Calculated properties

formula, system, theory, remark, FWHM at room temperature of the luminescence from hole capture by a centre of charge 0 [eV]
monoclinic Sr2ZnWO6, "F incorporated on the O sublattice, crystallographic site 4e, x/a = 0.31, y/b = 0.24, z/c = 0.03", r2SCAN with HSE06 band edges, "further charges may be stable; The perfect crystal gains by a distortion that a defect or a carrier set off in another calculation, so it is probably unstable at 0 K, and these numbers are for the undistorted form", 0.68